Computed values

Na20Sr6Pt3 (space group P-3) by PBEsol -> volume of the conventional unit cell (29 atoms) 1070 Å³
tetragonal AlGaPN (space group P4̄m2) by mBEEF -> volume of the conventional unit cell 120.4 Å³, number of formula units Z 2
tetragonal Zn₂NiCo₃Sc₆ (space group I4mm) by PET-OMat-S (machine-learned potential) -> volume of the conventional unit cell (Z = 2) 396.2 Å³
orthorhombic Na₃POS₃ (space group Cmc2₁) by r2SCAN -> volume of the conventional unit cell 648.0 Å³, number of atoms in the cell 32, volume per atom 20.25 Å³
cubic PdRuAs (space group F4̄3m) by HSE06 -> volume of the conventional unit cell 186.2 Å³, number of formula units Z 4
orthorhombic SnInCu (space group Ima2) by PET-OMat-S (machine-learned potential) -> volume of the conventional unit cell (Z = 4) 249.4 Å³, volume per atom 20.78 Å³
orthorhombic BiIn₂Se (space group Imma) by PET-OMat-S (machine-learned potential) -> volume of the conventional unit cell (Z = 8) 926.4 Å³
orthorhombic YLaO₃ (space group Pnma) by MACE-MPA-0 (machine-learned potential) -> volume of the conventional unit cell 310.3 Å³, number of formula units Z 4
NaAuC2 (space group C2/m) by PET-OMAD-S (machine-learned potential) -> volume of the conventional unit cell 143.3 Å³, number of formula units Z 2
tetragonal AlCuCs₂F₆ (space group P4/mmm) by r2SCAN -> volume of the conventional unit cell 164.9 Å³, number of atoms in the cell 10, volume per atom 16.49 Å³
rhombohedral KAsF₆ (space group R3̄) by optB88-vdW -> volume of the conventional unit cell (hexagonal axes) 327.3 Å³, number of atoms in the cell 24, volume per atom 13.64 Å³
Zn3MnSe4 (space group P-43m) by r2SCAN -> volume of the conventional unit cell 187.1 Å³, number of atoms in the cell 8, volume per atom 23.39 Å³
hexagonal Al₃GaAg₂ (space group P6₃/mmc) by r2SCAN -> volume of the conventional unit cell 198.0 Å³, number of formula units Z 2
L12 Pd₃Mn by revTPSS -> volume of the conventional unit cell (Z = 1) 57.65 Å³
SnTe (space group P63/mmc) by LDA -> volume of the conventional unit cell 150.8 Å³, number of atoms in the cell 4, volume per atom 37.69 Å³
trigonal IrBaSbO₆ (space group P312) by HISS -> volume of the conventional unit cell 137.6 Å³, number of formula units Z 1, volume per atom 15.28 Å³
orthorhombic Cu₂Ag (space group Cmcm) by MACE-MPA-0 (machine-learned potential) -> volume of the conventional unit cell 169.8 Å³, number of formula units Z 4
tetragonal RuV (space group P4/mmm) by HSE06 -> volume of the conventional unit cell (Z = 1) 26.18 Å³, volume per atom 13.09 Å³
Ti6Ga2H (space group Fm-3m) by r2SCAN -> volume of the conventional unit cell 519.8 Å³, number of formula units Z 4, volume per atom 14.44 Å³
tetragonal ordered MgS₀.₂Se₀.₈ (space group I4/mmm) by BEEF-vdW -> volume of the conventional unit cell (20 atoms) 409.8 Å³
monoclinic Ga₂Zn₂Au₅ (space group C2/m) by PBEsol -> volume of the conventional unit cell 306.2 Å³, number of formula units Z 2
tetragonal LaOCl (space group P4/nmm) by rev-vdW-DF2 -> volume of the conventional unit cell (Z = 2) 115.9 Å³
orthorhombic SnAu₃Sb₂ (space group Fmmm) by r2SCAN -> volume of the conventional unit cell (24 atoms) 557.2 Å³
KAgZrF6 (space group P312) by LDA -> volume of the conventional unit cell (9 atoms) 151.8 Å³, volume per atom 16.87 Å³
tetragonal Bi₃O₄Cl (space group P4/mmm) by MACE-MPA-0 (machine-learned potential) -> volume of the conventional unit cell 145.5 Å³, number of formula units Z 1
tetragonal Na₂KBP₂ (space group I4/mmm) by r2SCAN+rVV10 -> volume of the conventional unit cell 303.7 Å³, number of formula units Z 2
MnP2 (space group P6/mmm) by r2SCAN (remark: not the ground state) -> volume of the conventional unit cell (3 atoms) 44.65 Å³
orthorhombic BaCl2 (space group Pnma) by r2SCAN+rVV10 -> volume of the conventional unit cell 346.5 Å³, number of formula units Z 4
orthorhombic Ag₃CuLaSi₂ (space group Amm2) by PET-OMat-S (machine-learned potential) -> volume of the conventional unit cell (14 atoms) 258.6 Å³
monoclinic TiHf₂SiO₈ (space group P2/m) by PBEsol -> volume of the conventional unit cell 128.7 Å³, number of atoms in the cell 12
Li3Sc5S8 (space group R-3m) by r2SCAN -> volume of the conventional unit cell (hexagonal axes) 845.8 Å³, number of atoms in the cell 48
cubic Zn₂PtHf (space group Fm3̄m) by optB86b-vdW -> volume of the conventional unit cell 246.6 Å³, number of formula units Z 4